Computed values

With MACE-MPA-0 (machine-learned potential), we obtain for VCuCd₂ in P4/mmm a formation energy of 0.3 eV/atom.

Calculations on Cu₂InScO₄ in C2/m (fixed Cu₂InAlO₄ cell) with GW (G₀W₀@HSE06) yield a calculated band gap of 3.3 eV.

With r²SCAN, we obtain for a two-dimensional (2D) nanosheet of ScSbSe₃ a hole mass (harmonic mean over directions) of 0.416 m_e.

With HSE06+D3, we obtain for ordered AlSb₀.₅P₀.₅ in I4̄2d a calculated least direct gap of 1.74 eV, a density of 3.64 g/cm³ and an energy above competing phases of 32 meV/atom.

Calculations on CsLiCaCl4 in P21/m with r2SCAN+rVV10 shifted to the HSE06 gap yield a refractive index at 589 nm (along b) of 1.67, a refractive index at 589 nm (at 18° from a) of 1.68 and a refractive index at 589 nm (at 37° from c) of 1.70.

With HSE, we obtain for MgV₄O₈ in Imm2 a calculated least direct gap of 2.31 eV, a density of 4.07 g/cm³ and an energy above competing phases of 84 meV/atom.

With rSCAN, we obtain for PbNbNO₂ in P4/mmm a calculated smallest direct gap of 0.359 eV.

Calculations on BaCd₅ in P6/mmm with r²SCAN yield a volume of 26 Å³/atom.

Calculations on Cd3(TeO3)2Br2 in C2/m with r2SCAN+rVV10 yield an electrons per atom (filled shells, Br 4p) of 5.7, a band centre from the valence band top (filled shells, Br 4p) of -1.43 eV, an electrons per atom (filled shells, O 2p) of 5.1 and a band centre from the valence band top (filled shells, O 2p) of -2.63 eV.

Calculations on the interface between Sn(100) and Zr-terminated CaZrO₃(010) with r2SCAN+rVV10 (remark: this method failed a lab check: a work of adhesion's change between two substrates) yield a work of separation of 0.700 J/m², a work of adhesion (at most twice the metal's surface energy) of 0.697 J/m² and a contact angle of 80.0 degrees.

With r2SCAN+rVV10, we obtain for FeRuP₃ in C2/m a formation energy of -0.5 eV/atom.

Calculations on Ba₉Mg₄H in I4/m with r²SCAN yield a mean Bader charge (Ba) of 0.77 e, a mean Bader charge (Mg) of -1.53 e and a mean Bader charge (H) of -0.82 e.

With r2SCAN with HSE06 band edges, we obtain for InW in contact with HfO₂ (remark: a learned potential made the glass; doubtful) a hole barrier of 3.874 eV.

With r2SCAN+rVV10 with HSE06 band edges, we obtain for orthorhombic BaPdS₂(010) with a fluorite CaF₂(111) overlayer a valence offset (film less substrate) of -5.23 eV and a conduction offset (film less substrate) of 3.06 eV.

Calculations on a slab model of the (001) surface of Ir₆NiGa₅ (parent-cubic {110} orientation, with a thickness of about 13 Å) with TM yield a calculated band gap of 0.0 eV.

Calculations on K₂PdO₂ in Immm with BEEF-vdW yield a volume of 17 Å³/atom.